Calculated properties

C$_{8}$H$_{9}$IO$_{2}$ (Cmc2$_{1}$, No. 36) was studied in r2SCAN+rVV10, where its average Bader volume per C atom equals 10.0 Å3, its average Bader volume per H atom equals 6.6 Å3, its average Bader volume per O atom equals 14.2 Å3 and its average Bader volume per I atom equals 42.9 Å3. intermetallic Au$_{2}$Zn$_{8}$In (C2/m, No. 12) was studied in r²SCAN, where its average Bader volume per Au atom equals 22.4 Å3, its average Bader volume per Zn atom equals 14.7 Å3 and its average Bader volume per In atom equals 21.9 Å3. Rb$_{6}$Be$_{8}$O$_{11}$ (rubidium beryllium oxide) (P$\bar{1}$, No. 2) was studied in r²SCAN, where its average Bader volume per Rb atom equals 25.6 Å3, its average Bader volume per Be atom equals 1.6 Å3 and its average Bader volume per O atom equals 18.1 Å3. Within r²SCAN, BaIr2P2 (P3221) is found to have an average Bader volume per Ba atom of 23.4 Å3, an average Bader volume per Ir atom of 21.0 Å3 and an average Bader volume per P atom of 16.3 Å3. Within r2SCAN+rVV10, K$_{6}$H$_{2}$Cl$_{3}$F (C2/m, No. 12) is found to have an average Bader volume per K atom of 21.9 Å3, an average Bader volume per H atom of 21.5 Å3, an average Bader volume per Cl atom of 36.6 Å3 and an average Bader volume per F atom of 20.8 Å3. La2PuS5 (Pnma) was studied in r²SCAN, where its average Bader volume per La atom equals 20.4 Å3, its average Bader volume per Pu atom equals 18.3 Å3 and its average Bader volume per S atom equals 25.7 Å3. Within r²SCAN, BaAlSi (barium aluminum silicide) (Pnma, No. 62) is found to have an average Bader volume per Ba atom of 29.0 Å3, an average Bader volume per Al atom of 16.6 Å3 and an average Bader volume per Si atom of 37.4 Å3. intermetallic Ag$_{4}$Al$_{3}$ (C2/m, No. 12) was studied in r²SCAN, where its average Bader volume per Ag atom equals 19.5 Å3 and its average Bader volume per Al atom equals 12.3 Å3. Within r2SCAN+rVV10, Y$_{8}$As$_{3}$TeSe$_{4}$ (R$\bar{3}$m, No. 166) is found to have an average Bader volume per Y atom of 16.0 Å3, an average Bader volume per As atom of 33.2 Å3, an average Bader volume per Te atom of 37.5 Å3 and an average Bader volume per Se atom of 32.4 Å3. Li2S2 (P42/mnm) was studied in r²SCAN, where its average Bader volume per Li atom equals 3.7 Å3 and its average Bader volume per S atom equals 34.3 Å3. Within r²SCAN, SrCa3Sn2 (Pmc21) is found to have an average Bader volume per Sr atom of 23.3 Å3, an average Bader volume per Ca atom of 17.3 Å3 and an average Bader volume per Sn atom of 63.0 Å3. CaY2Zn (P4mm) was studied in r²SCAN, where its average Bader volume per Ca atom equals 18.1 Å3, its average Bader volume per Y atom equals 32.6 Å3 and its average Bader volume per Zn atom equals 34.4 Å3.